compound & space group & functional & cell volume (6 atoms) [Å³] & volume per atom [Å³] \\
\hline
Mg2AgAuSb2 & P-4m2 & PET-OMAD-S (machine-learned potential) & 135.1 & 22.52 \\